First-principles data

With BLYP, we obtain for europium phosphate (P21/c) an elastic tensor component C33 of 122 GPa, an elastic tensor component C44 of 43.0 GPa and an elastic tensor component C66 of 41.5 GPa.